Calculated properties

Q: What does DFT-r2SCAN give for Ti5NbZn6 (Immm, orthorhombic) (remark: doubtful; other calculations of this phase find no net moment)?
A: The magnetic moment is 3.71 μB per formula unit.

Q: What does r2SCAN+rVV10 give for Ti2CF2 (P-3m1)?
A: The total spin moment is 0.00 μB per formula unit.

Task: estimate the DFT-r2SCAN result for BiPaO4 (R-3m).
Answer: net magnetic moment 0.00 μB per formula unit

Task: estimate the DFT-PBE result for Mn2AlBi (Pmn21) (remark: another spin order may be lower).
Answer: total magnetic moment per formula unit 5.74 μB